At the Boltzmann transport at a constant relaxation time (r2SCAN's bands fitted to HSE06's, with spin-orbit coupling) level, Al2Si5As2 (P3m1) shows a Fermi surface complexity factor at room temperature for a hole concentration of 10²⁰ cm⁻³ of 0.7.